Calculated properties

Calculations on LiAl<sub>3</sub>Sb<sub>2</sub>Te<sub>2</sub> [F-43m, no. 216] with DFT (r2SCAN) yield a computed band gap of 1.03 eV.
Experiment gives BN (zincblende, F-43m) at ambient pressure a band gap of 6.4 eV (300 K, indirect). Calculations on boron nitride [F-43m, no. 216] (at 2 GPa) with hybrid DFT (HSE06) yield a computed band gap of 5.96 eV.